Simulation summary

| formula | space group | case | theory | remark | result |
|---|---|---|---|---|---|
| non-crystalline As13Te15Se41S31 | - | - | r2SCAN+rVV10 | a learned potential made the glass | phonon contribution to the entropy at 300 K 4.96 k_B per atom; zero-point energy per atom 28.8 meV/atom |
| monoclinic Gd2 Mo3 O12 | C2/c, #15 | - | DFT (r2SCAN) | - | phonon contribution to the entropy (T = 50 K) 32 J/(mol K); phonon contribution to the entropy (T = 100 K) 104 J/(mol K); phonon contribution to the entropy (T = 200 K) 246 J/(mol K); phonon contribution to the entropy (T = 298 K) 360 J/(mol K); phonon contribution to the entropy (T = 600 K) 609 J/(mol K); phonon contribution to the entropy (T = 1000 K) 813 J/(mol K) |
| Y2Zn2Al | Immm | - | DFT (r2SCAN) | - | energy above the convex hull 34 meV/atom; cohesion energy 3.39 eV per atom; density of states at the Fermi level 0.77 per eV per atom; γ_bare 9.00 mJ/(mol K²); density ρ 5.21 g cm⁻³ |
| ZrNi3Ge2 | C2/m | - | r2SCAN, quasi-harmonic to first order, at constant pressure, with the electrons' part, if any | - | constant-pressure heat capacity C_p at 300 K computed with the r2SCAN functional 144.0 J/(mol K) |
| monoclinic Ca5 O6 Zn1 | C2/m, #12 | element: Zn | r2SCAN, harmonic, at constant volume | - | harmonic heat capacity at 298 K by r2SCAN 252 J/(mol K) |
| cubic Al1 Ni1 Ru1 Zn1 | F-43m, #216 | - | DFT (r2SCAN) | - | energy above the convex hull 62 meV/atom; cohesion energy 4.44 eV per atom; density of states at the Fermi level 0.35 per eV per atom; γ_bare 3.32 mJ/(mol K²); density ρ 8.37 g cm⁻³ |
| amorphous Al oxynitride with 50% N | - | - | r2SCAN+rVV10 | a learned potential made the glass | phonon contribution to the entropy at 300 K 1.46 k_B per atom; zero-point energy per atom 93.4 meV/atom |
| tetragonal ordered MgHf0.5Zr0.5 | P4mm, #99 | - | DFT (r2SCAN) | - | energy above the convex hull 4 meV/atom; cohesion energy 3.88 eV per atom; density of states at the Fermi level 0.51 per eV per atom; γ_bare 2.40 mJ/(mol K²); density ρ 5.80 g cm⁻³; spin-orbit-corrected formation energy per atom -0.012 eV per atom |
| monoclinic La5 Se6 Y1 | C2/m, #12 | - | r2SCAN+rVV10 | - | energy above the convex hull 6 meV/atom; cohesion energy 5.71 eV per atom; density of states at the Fermi level 0.61 per eV per atom; γ_bare 17.4 mJ/(mol K²); density ρ 6.37 g cm⁻³ |
| triclinic O7 Si2 V2 | P-1, #2 | - | r2SCAN+U | - | constant-volume heat capacity at 50 K 16 J/(mol K); constant-volume heat capacity at 100 K 59 J/(mol K); constant-volume heat capacity at 200 K 133 J/(mol K); constant-volume heat capacity at 298 K 179 J/(mol K); constant-volume heat capacity at 600 K 240 J/(mol K); constant-volume heat capacity at 1000 K 261 J/(mol K) |
| orthorhombic Ge5 V6 | Ibam, #72 | - | DFT (r2SCAN) | - | energy above the convex hull 19 meV/atom; cohesion energy 4.66 eV per atom; density of states at the Fermi level 0.53 per eV per atom; γ_bare 13.9 mJ/(mol K²); density ρ 7.05 g cm⁻³ |
| trigonal Cd2 Mg1 O3 | P-3m1, #164 | - | PET-OMAD-S (machine-learned potential) | - | S at 298.15 K 145.44 J/(mol K) |
| rhombohedral Al9 Pd3 Y1 | R32, #155 | - | DFT (r2SCAN) | - | energy above the convex hull 0.0 meV/atom; cohesion energy 4.41 eV per atom; density of states at the Fermi level 0.16 per eV per atom; γ_bare 4.8 mJ/(mol K²); density ρ 4.75 g cm⁻³ |
| YAg6Sn6 | Immm | - | DFT (r2SCAN) | - | energy above the convex hull 104 meV/atom; cohesion energy 3.20 eV per atom; density of states at the Fermi level 0.30 per eV per atom; γ_bare 9.1 mJ/(mol K²); density ρ 8.39 g cm⁻³; spin-orbit-corrected formation energy per atom -0.048 eV per atom |
| Co4NiPt4 | I4/mmm | - | DFT (r2SCAN) | - | energy above the convex hull 54 meV/atom; cohesion energy 5.22 eV per atom; density of states at the Fermi level 0.75 per eV per atom; γ_bare 15.84 mJ/(mol K²); density ρ 15.24 g cm⁻³; spin-orbit-corrected formation energy per atom -0.074 eV per atom |
| orthorhombic Al2 Te2 Y7 | Imm2, #44 | - | DFT (r2SCAN) | - | energy above the convex hull 22 meV/atom; cohesion energy 4.45 eV per atom; density of states at the Fermi level 0.46 per eV per atom; γ_bare 11.9 mJ/(mol K²); density ρ 4.90 g cm⁻³; spin-orbit-corrected formation energy per atom -0.761 eV per atom |
| orthorhombic C8H4CuN2O4 | Pnma, #62 | - | r2SCAN+rVV10 | - | phonon contribution to the entropy (T = 50 K) 23 J/(mol K); phonon contribution to the entropy (T = 100 K) 72 J/(mol K); phonon contribution to the entropy (T = 200 K) 160 J/(mol K); phonon contribution to the entropy (T = 298 K) 236 J/(mol K); phonon contribution to the entropy (T = 600 K) 424 J/(mol K); phonon contribution to the entropy (T = 1000 K) 610 J/(mol K) |
| non-crystalline (SnO2)0.407(Ga2O3)0.198(ZnO)0.395 | - | - | r2SCAN+rVV10 | a learned potential made the glass | phonon contribution to the entropy at 300 K 2.48 k_B per atom; zero-point energy per atom 66.4 meV/atom |
| non-crystalline (HfO2)0.348(ZrO2)0.27(MgO)0.258(Al2O3)0.124 | - | - | r2SCAN+rVV10 | a learned potential made the glass | phonon contribution to the entropy at 300 K 2.15 k_B per atom; zero-point energy per atom 73.1 meV/atom |
| tetragonal Ag1 Cr1 Zr2 | P4/mmm, #123 | - | PBEsol+DMFT | - | Sommerfeld constant 12.520 mJ/(mol K²) |
| CuGa2 with Ag on 1 of 7 Cu sites | - | - | DFT (r2SCAN) | - | relative volume of formation -7.62 %; formation energy -0.0518 eV/atom; formation energy relative to competing phases 0.016 eV/atom |
| Zr2Fe2Al | Cmmm | - | DFT (r2SCAN) | - | energy above the convex hull 169 meV/atom; cohesion energy 5.03 eV per atom; density of states at the Fermi level 0.55 per eV per atom; γ_bare 6.45 mJ/(mol K²); density ρ 6.23 g cm⁻³ |
| half-Heusler LuNiSb | - | - | DFT (PBEsol) | - | minimum optical phonon frequency ω_min at the Γ point (imaginary modes negative) 161.4 cm⁻¹; α_V/3 (300 K) 10.26 ×10⁻⁶ K⁻¹; overall Grueneisen parameter (T = 300 K) 1.645; heat capacity at constant pressure (300 K) 72.66 J/(mol K); S at 298.15 K 107.04 J/(mol K) |
| monoclinic Al1 Y2 Zn3 | Cm, #8 | - | DFT (r2SCAN) | - | energy above the convex hull 0.0 meV/atom; cohesion energy 3.20 eV per atom; density of states at the Fermi level 0.46 per eV per atom; γ_bare 6.54 mJ/(mol K²); density ρ 5.54 g cm⁻³ |